Computed values

Calculations on CaAg4In4 in I4/m with r²SCAN yield an energy above hull of 114 meV/atom, a cohesive energy of 2.70 eV/atom, a states at Fermi level of 0.31 per eV per atom, an unenhanced Sommerfeld coefficient of 6.66 mJ/(mol K²) and a density of 7.44 g/cm³.

Calculations on L11 NiCu in R-3m with r²SCAN yield an energy above hull of 39 meV/atom, a cohesive energy of 4.23 eV/atom, a states at Fermi level of 0.58 per eV per atom, an unenhanced Sommerfeld coefficient of 2.72 mJ/(mol K²) and a density of 9.33 g/cm³.

With r²SCAN, we obtain for antiperovskite Mn3PtN in Pm-3m an energy above hull of 0.0 meV/atom, a cohesive energy of 4.69 eV/atom, a states at Fermi level of 0.35 per eV per atom, an unenhanced Sommerfeld coefficient of 4.10 mJ/(mol K²), a density of 9.77 g/cm³ and a formation energy with spin-orbit coupling of -0.650 eV/atom.

Calculations on CuTi4Se8 in F-43m with r²SCAN yield an energy above hull of 5 meV/atom, a cohesive energy of 4.49 eV/atom, a states at Fermi level of 0.51 per eV per atom, an unenhanced Sommerfeld coefficient of 15.7 mJ/(mol K²) and a density of 5.21 g/cm³.

Calculations on Y4Nb2In3C3 in C2/c with r²SCAN yield an energy above hull of 66 meV/atom, a cohesive energy of 5.54 eV/atom, a states at Fermi level of 0.39 per eV per atom, an unenhanced Sommerfeld coefficient of 10.9 mJ/(mol K²) and a density of 6.43 g/cm³.

Calculations on Ba2Pd4Al3 in Cmce with r²SCAN yield an energy above hull of 142 meV/atom, a cohesive energy of 4.10 eV/atom, a states at Fermi level of 0.45 per eV per atom, an unenhanced Sommerfeld coefficient of 9.63 mJ/(mol K²) and a density of 6.90 g/cm³.

Calculations on Rb3TlNp2Te6 in C2/m with r²SCAN+rVV10 yield an energy above hull of 39 meV/atom, a cohesive energy of 3.62 eV/atom, a states at Fermi level of 0.26 per eV per atom, an unenhanced Sommerfeld coefficient of 7.3 mJ/(mol K²), a density of 6.07 g/cm³ and a formation energy with spin-orbit coupling of -1.117 eV/atom.

Calculations on Ti2PdGe2 in P4/mbm with r²SCAN yield an energy above hull of 78 meV/atom, a cohesive energy of 4.87 eV/atom, a states at Fermi level of 0.64 per eV per atom, an unenhanced Sommerfeld coefficient of 7.55 mJ/(mol K²) and a density of 7.34 g/cm³.

Calculations on CrAs2 in Pnnm with r²SCAN yield an energy above hull of 0.0 meV/atom, a cohesive energy of 3.35 eV/atom, a states at Fermi level of 0.05 per eV per atom, an unenhanced Sommerfeld coefficient of 0.33 mJ/(mol K²) and a density of 6.30 g/cm³.

Calculations on Sc6SbAs2Se3 in C2/m with r²SCAN yield an energy above hull of 28 meV/atom, a cohesive energy of 4.98 eV/atom, a states at Fermi level of 0.41 per eV per atom, an unenhanced Sommerfeld coefficient of 11.8 mJ/(mol K²), a density of 5.05 g/cm³ and a formation energy with spin-orbit coupling of -1.648 eV/atom.

With r²SCAN, we obtain for Pd2AgSe in Cmcm an energy above hull of 106 meV/atom, a cohesive energy of 3.53 eV/atom, a states at Fermi level of 0.55 per eV per atom, an unenhanced Sommerfeld coefficient of 5.20 mJ/(mol K²) and a density of 9.63 g/cm³.

With r²SCAN, we obtain for Gd3GaO in Pm-3m an energy above hull of 55 meV/atom, a cohesive energy of 5.03 eV/atom, a states at Fermi level of 0.41 per eV per atom, an unenhanced Sommerfeld coefficient of 4.90 mJ/(mol K²) and a density of 8.61 g/cm³.